{"formula": "LaPd7O12", "sg": "Im-3, #204", "xc": "DFT (r2SCAN)", "saturation magnetisation μ_0M_s [T]": 0.053, "degree of spin polarisation at the Fermi energy [%]": 46}
{"formula": "La2InCuSi2", "sg": "P-6m2, #187", "xc": "hybrid DFT (HSE06)", "atomic volume [Å3/atom]": 23.6}
{"formula": "MgY2F8", "sg": "C2/m, #12", "xc": "hybrid DFT (HSE06)", "calculated band gap [eV]": 9.58}
{"formula": "Li3ScIn2O6", "sg": "C2/m, #12", "xc": "r2SCAN with spin–orbit coupling", "valence-band spin splitting [meV]": 0.00, "spin-splitting parameter α of the valence band [eV Å]": 0.00, "magnitude of the conduction-band spin splitting [meV]": 0.00, "spin-splitting parameter α of the conduction band [eV Å]": 0.00}
{"formula": "SnGeAsP", "sg": "P3m1", "xc": "r2SCAN+rVV10", "interband absorption edge [eV]": 0.82, "solar-weighted absorptance of an optically thick sample [%]": 48, "visible light transmission (VLT) through a 10 nm film [%]": 16, "energy width ΔE of the hyperbolic window [eV]": 0.00, "mean imaginary part of the interband dielectric function from 800 to 2500 nm": 9.3}
{"formula": "SrPtAl2Si", "sg": "I4mm, #107", "xc": "PET-OMAD-S (machine-learned potential)", "remark": "without LO-TO splitting", "highest Γ-point phonon frequency [1/cm]": 335}
{"formula": "Ti4N3", "sg": "Cmmm, #65", "case": "-2.25% uniaxial deformation along [010], cell otherwise fixed", "xc": "DFT (r2SCAN)", "lowest q = 0 optical phonon frequency ν_opt (minus sign if imaginary) [1/cm]": 226.3}
{"formula": "3C-SiC", "sg": "F-43m, #216", "measured": "longitudinal speed of sound 11.2 km/s (cubic), Debye temperature 1200 K (3C, 300 K); SiC (phase not stated): transverse speed of sound 7.5 km/s (ceramic, 298 K, hot-pressed)", "xc": "SCAN", "longitudinal velocity of sound [km s⁻¹]": 12.4, "transverse acoustic velocity [km s⁻¹]": 7.95, "Debye characteristic temperature [K]": 1184}
{"formula": "ilmenite-type TiSnO3", "case": "holes", "xc": "r2SCAN with spin–orbit coupling", "maximum power factor divided by relaxation time at room temperature [×10¹⁰ W/(m K² s)]": 2.8, "maximum power factor divided by relaxation time at 600 K [×10¹⁰ W/(m K² s)]": 7.7, "maximum power factor divided by relaxation time at 900 K [×10¹⁰ W/(m K² s)]": 14}
{"formula": "Cu2CdGeSe2S2", "sg": "Fmm2", "xc": "DFT (r2SCAN)", "remark": "signs depend on the cell's orientation", "piezoelectric coefficient d15 [pC/N]": -3.4, "piezoelectric coefficient d24 [pC/N]": 6.2, "piezoelectric coefficient d31 [pC/N]": -1.6, "piezoelectric coefficient d32 [pC/N]": 1.2, "piezoelectric coefficient d33 [pC/N]": 1.9}
{"formula": "Cd5ZnS2Te4", "sg": "Cm, #8", "case": "under biaxial strain of +3% in the (001) plane, other dimensions fixed", "xc": "hybrid DFT (HSE06)", "remark": "doubtful: two programs disagree under PBEsol", "strain energy per atom [meV per atom]": 16.59}
{"formula": "ZnSiAs2(110)/CuCl(110) interface", "xc": "r2SCAN+rVV10 with dielectric-dependent hybrid r2SCAN band edges", "remark": "this method missed its lab check", "barrier height for holes going from the film to the substrate [eV]": 1.04, "barrier height for electrons going from the substrate to the film [eV]": -0.23}